{"formula": "KV3O8", "sg": "P21/m", "case": "electrons", "xc": "HSE06+SOC", "highest power factor over relaxation time (300 K) [×10¹⁰ W/(m K² s)]": 7.0, "highest power factor over relaxation time (600 K) [×10¹⁰ W/(m K² s)]": 11, "highest power factor over relaxation time (900 K) [×10¹⁰ W/(m K² s)]": 13}
{"formula": "Ca2PuTiN4", "sg": "P2/m", "xc": "r2SCAN meta-GGA", "sizes of spin moments (with spin-orbit coupling, Pu) [μB]": 3.29, "net spin moment (with spin-orbit coupling) [μB per formula unit]": 3.80}
{"formula": "Ti₂PdN", "sg": "R3m", "xc": "PET-OMAD-S (machine-learned potential)", "lowest optical phonon at the zone centre (negative if imaginary) [cm⁻¹]": 102.5}
{"formula": "As₂O₅", "sg": "P2₁2₁2₁", "case": "Sb(As) center, lattice site 4a (0.12 0.65 0.9), host decomposition products as atomic reservoirs", "xc": "r2SCAN with HSE06 band edges", "formation energy with Fermi level in mid gap [eV]": 0.24}
{"formula": "Li5ReN4", "sg": "Pmmn", "case": "electrons", "xc": "HSE06+SOC", "highest power factor over relaxation time (300 K) [×10¹⁰ W/(m K² s)]": 6.3, "highest power factor over relaxation time (600 K) [×10¹⁰ W/(m K² s)]": 18, "highest power factor over relaxation time (900 K) [×10¹⁰ W/(m K² s)]": 27}
{"formula": "Li2Ni3(P2O7)2", "sg": "P21/c", "xc": "r2SCAN+U", "Neel temperature [K]": 9.7, "mean field temperature [K]": 14, "Curie Weiss temperature [K]": -1.8, "magnon bandwidth [meV]": 5.5, "fastest magnon speed [km/s]": 1.5, "slowest magnon speed [km/s]": 0.72}
{"formula": "film of Sc(0001) on YOF(0001)", "xc": "r2SCAN+rVV10", "remark": "this method failed a lab check: a work of adhesion's change between two substrates", "work of separation [J/m²]": 0.760, "work of adhesion (at most twice the metal's surface energy) [J/m²]": 0.756, "contact angle [degrees]": 120}
{"formula": "Y2IrSi2", "sg": "C2/m", "xc": "r2SCAN meta-GGA", "elastic constant (C46) [GPa]": 1.0}
{"formula": "Y₂Mn₂O₇", "sg": "Fd3̄m", "xc": "r2SCAN+U", "mean spins with what they induce (Mn) [μB]": 3}
{"formula": "GdOs₂GeSi", "sg": "I4mm", "xc": "r2SCAN meta-GGA", "nearest neighbours (Os–Si) [Å]": 2.37, "nearest neighbours (Os–Ge) [Å]": 2.46, "nearest neighbours (Gd–Os) [Å]": 3.21}
{"formula": "Ti₄SiC₂N₃", "sg": "R3m", "xc": "PBEsol+DMFT", "largest lasting moment of a d shell in the paramagnet [μB]": 0.204, "largest instantaneous moment of a d shell [μB]": 1.511, "mass enhancement of the quasiparticles": 1.193}
{"formula": "Pt₂GeO₆", "sg": "C2/m", "case": "electron carriers", "xc": "r2SCAN+SOC", "Seebeck coefficient at 300 K (doping 1e+18 per cm³) [μV/K]": -506, "Seebeck coefficient at 300 K (doping 1e+19 per cm³) [μV/K]": -310, "Seebeck coefficient at 300 K (doping 1e+20 per cm³) [μV/K]": -135, "Seebeck coefficient at 300 K (doping 1e+21 per cm³) [μV/K]": -57}